DFT results

| crystal | space group | case | functional | spread of the adsorption energy of H over BEEF-vdW's ensemble [eV] | spread of the adsorption energy of S over BEEF-vdW's ensemble [eV] | spread of the adsorption energy of H less that of S over BEEF-vdW's ensemble [eV] |
|---|---|---|---|---|---|---|
| Pd6BeSb2 | P-62m | (10-10) surface | the study of adsorption in BEEF-vdW (on RPBE's structures) | 0.11 | 0.19 | 0.13 |